First-principles data

CoCl2 [Fm-3m] by M08-SO (remark: not the ground state) → net magnetic moment μ 1.0 μB per atom
AgBr₂Cs [P4/nmm, tetragonal] by r2SCAN+rVV10 → electric field gradient (EFG) Vzz at cesium nuclei -0.35 ×10²¹ V/m², Cs quadrupolar asymmetry parameter ηQ 0.00, absolute value of the nuclear quadrupole coupling constant of cesium 0.029 MHz, highest Cs NQR frequency 0.006 MHz, electric field gradient (EFG) Vzz at silver nuclei -2.47 ×10²¹ V/m², Ag quadrupolar asymmetry parameter ηQ 0.00
HfCr2Al4 [I4/mmm] by r²SCAN → mean Cr spin magnetic moment including the spin polarization it induces 2.67 μB
Ir₃La₈SeTe₄ [R-3m, rhombohedral] by r2SCAN+rVV10 → N_5d(EF) of La in states/(eV·La atom) 0.92, N_4f(EF) of La in states/(eV·La atom) 0.086, N_5d(EF) of Ir in states/(eV·Ir atom) 0.12, N_5s(EF) of Te in states/(eV·Te atom) 0.011, N_5p(EF) of Te in states/(eV·Te atom) 0.13, N_4p(EF) of Se in states/(eV·Se atom) 0.096
FeInO₃ [R3m, rhombohedral] by LDA+U → spin-spiral wavenumber q (generalised Bloch theorem) 359 ° per nm
TaNb2Pd8 [C2/m] by r²SCAN → maximum ρλ over the transport axes 26.4 ×10⁻¹⁶ Ω m²
AlS₃SeV [Cm, monoclinic] by r2SCAN+rVV10 → calculated density 3.52 g cm⁻³, signed distance to the hull of all other phases (positive above) 64 meV atom⁻¹, energy of cohesion 4.42 eV atom⁻¹
a-Si₀.₇₇Y₀.₂₃O₁.₄₄N₀.₃ by r2SCAN+rVV10 (remark: a learned potential made the glass) → mass density (ρ) 3.19 g cm⁻³
P63/mmc Zn(0001) on I-42d AgAlTe2(101) by r2SCAN+rVV10 → shortest film–substrate distance 2.58 angstrom, interface dipole Δ -0.31 eV
CZr₃ [R-3m, rhombohedral] by r²SCAN → phonon energy ħω below which 50% of the resistivity ρ(77 K) arises 11 meV
nickel(001)/rock salt-structured tantalum nitride (110) by r2SCAN+rVV10 → interfacial distance 1.94 angstrom
N₃ScTi₂ [Immm, orthorhombic] by rSCAN → average DOS within approximately ±0.2 eV of the Fermi level 0.347 states/eV per atom
BiInMoO₆ [P-31c, trigonal] by r²SCAN → bulk modulus divided by modulus of rigidity 2.38, longitudinal sound velocity 5.45 km s⁻¹, vt 2.83 km s⁻¹, mean sound velocity vm 3.17 km s⁻¹, Debye temperature θD 395 K, glass limit of κ_lat 1.1 W/(m K)
alpha-Al₂O₃ [R-3c, rhombohedral], (Hf_{Al}–N_{O}) defect complex by HSE06 → (-1/-2) double acceptor level above the valence band 7.77 eV, (-1/-2) double acceptor level below the conduction band 0.33 eV
CeK₂O₆U [Fm-3m, cubic] by r2SCAN shifted to the HSE06 gap → direct optical absorption onset E_onset at 10 μm⁻¹ 4.25 eV, α at 589 nm (direct transitions only) 0.00 per μm, ideal solar cell efficiency for a 0.5 μm thick absorber with direct absorption only 0.0 %
(0 0 1) CuTiW surface [P4/nmm, tetragonal] by PBEsol → surface energy σ 2.2 J/m²
TiSiTe3 [R-3] by r2SCAN+rVV10 → electric field gradient (EFG) Vzz at tellurium nuclei 37.3 ×10²¹ V/m², Te quadrupolar asymmetry parameter ηQ 0.17
Ag₂AlAuF₆ [C2/m, monoclinic], electrons as charge carriers by HSE06+SOC → 600 K Seebeck coefficient when doped to 1e+18 carriers per cubic centimeter -669 μV K⁻¹, 600 K Seebeck coefficient when doped to 1e+19 carriers per cubic centimeter -471 μV K⁻¹, 600 K Seebeck coefficient when doped to 1e+20 carriers per cubic centimeter -277 μV K⁻¹, 600 K Seebeck coefficient when doped to 1e+21 carriers per cubic centimeter -108 μV K⁻¹
half-Heusler ScPdSb [F-43m] by r²SCAN → largest squared electromechanical coupling factor for thickness-shear vibration 0.2 %, maximum e31,f 0.16 C/m², maximum piezoelectric energy-harvesting figure of merit (FOM) 0.1 GPa
As₂InK₂Rb [Ibam, orthorhombic] by HSE06 → calculated bandgap 1.1 eV
Mn₂Rh₃Zn [Cmmm, orthorhombic] by r²SCAN → density of states at the Fermi level 0.61 per eV per atom
GaGeNaO₄ [I-4, tetragonal] by r²SCAN → electron effective mass for density of states calculations 0.42 mₑ, electron effective density of states (Nc) at room temperature 6.8e+18 cm⁻³, energy separation between the two lowest conduction bands 4.49 eV, hole effective mass 3.6 mₑ, hole density-of-states effective mass 9.3 mₑ, NV (300 K) 7.1e+20 cm⁻³
ScInN2 [Pmm2], 3 + 3 superlattice by PBEsol (remark: doubtful) → mean electronic dielectric constant ε∞ 7.270, zero-frequency electronic refractive index (directional average) 2.696
CCsEr₆I₁₂ [R-3, rhombohedral], 600 K by r2SCAN+rVV10 → median free path of the heat carriers 10 nm, median vg of heat-carrying phonons 1.4 km s⁻¹, median phonon lifetime (heat-carrying modes) 6.8 ps